Simulation summary

Ti2Ba3O6 (space group I4/mmm, no. 139) by PBEsol -> unit cell volume (Z = 2) 336.4 Å³, volume per atom 15.29 Å³
ZnHgCd2SeS3 (space group Pmm2, no. 25) by PBEsol -> volume of the conventional unit cell 193.4 Å³, number of formula units Z 1, volume per atom 24.18 Å³
IrSc2SrO6 (space group Pc, no. 7) by r²SCAN -> volume of the conventional unit cell (80 atoms) 960.8 Å³
ZnAg2SiS4 (space group Pc, no. 7) by HSE06 -> cell volume V 338.6 Å³, number of formula units Z 2
cubic perovskite TiCaO3 by PBE -> unit cell volume (Z = 1) 58.67 Å³
Cd5PbS5Te (space group Cm, no. 8) by PBEsol -> unit cell volume 651.5 Å³, number of formula units Z 2
Pt3Ta (space group Pm-3m, no. 221) by PBE -> cell volume (4 atoms) 63.92 Å³
ThSi2-type YSi2 (space group I4_1/amd, no. 141) by HISS -> cell volume (Z = 4) 227.0 Å³
CdV2O10P2 (space group P2_1/c, no. 14) by r2SCAN+U -> unit-cell volume 709.8 Å³, number of formula units Z 4
rocksalt NaBr by rSCAN -> cell volume 210.3 Å³, number of formula units Z 4
HgCd2Zn3Te6 (space group P3m1, no. 156) by r²SCAN -> unit cell volume (Z = 1) 382.4 Å³
Rh5CoV2 (space group Pbam, no. 55) by r²SCAN -> cell volume 209.6 Å³, number of formula units Z 2
Ti2SrCaO6 (space group P4mm, no. 99) by PBEsol -> unit cell volume 116.7 Å³, number of formula units Z 1, volume per atom 11.67 Å³
CuPt-ordered Ga2AsP by HSE06 -> unit-cell volume (hexagonal axes) 259.4 Å³, number of formula units Z 3
Hf2N (space group I4_1/amd, no. 141) by SevenNet-l3i5 (machine-learned potential) -> cell volume V (12 atoms) 184.6 Å³, volume per atom 15.38 Å³
SnIn4Cu3 (space group P4mm, no. 99) by PBEsol -> unit cell volume (Z = 1) 152.8 Å³